Simulation summary

Crystal; Symmetry; System; Theory; Remark; Result
Sc₄V₂O₉ (scandium vanadium oxide); P-3c1, #165; -; HSE06 hybrid DFT; the magnetic order is undecided; total magnetic moment per atom 0.00 Bohr magnetons per atom
CaLaZnAl; F-43m; -; r2SCAN meta-GGA; -; "real part of the dielectric function at 633 nm 1.0; imaginary relative permittivity (2nk) at 633 nm 27"
Rh-Cu-Zn compound Rh₂CuZn; C2/m, #12; -; r2SCAN meta-GGA; -; "CIELAB lightness L* 85; CIELAB a* 0.00; CIELAB b* (+ yellow, − blue) 6; chroma (C*_ab) 6"
Ba-Sn-Bi compound BaSnBi; Cmcm, #63; -; r2SCAN+rVV10; -; E_f -0.71 eV atom⁻¹
Pt3Al5Si; C2/c; -; r2SCAN meta-GGA; -; "elastic constant C11 201 GPa; elastic constant C12 129 GPa; elastic constant C13 118 GPa; elastic constant C22 195 GPa; elastic constant C23 126 GPa; elastic constant C33 207 GPa"
Cr-Rh-Pt compound Cr₅Rh₆Pt; Immm, #71; -; r2SCAN meta-GGA; -; "d ln M/d ln V 1.19; K 200 GPa"
Na5Hf2F13; C2/m; Hf on Na's site, site 2a at 0 0 0, in the growth that favours it most; r2SCAN with HSE06 band edges; -; "defect formation energy of the +3 charge state for E_F at the valence band edge -16.63 eV; defect formation energy of the +2 charge state for E_F at the valence band edge -10.84 eV; defect formation energy of the +1 charge state for E_F at the valence band edge -4.27 eV; defect formation energy of the 0 charge state for E_F at the valence band edge 2.86 eV; defect formation energy of the -1 charge state for E_F at the valence band edge 10.82 eV; defect formation energy of the -2 charge state for E_F at the valence band edge 19.80 eV"
Ti-Ni-Zn compound Ti₃Ni₄Zn; R-3m, #166; -; r2SCAN, from the Fermi surface; -; mean free-carrier plasma frequency ω_pl 2.97 eV